Calculated properties

Formula; Symmetry; Theory; First moment of the normalized iron partial phonon density of states [cm⁻¹]; First moment of the normalized selenium partial phonon density of states [cm⁻¹]
beta-FeSe; P4/nmm; r2SCAN+rVV10; 192; 153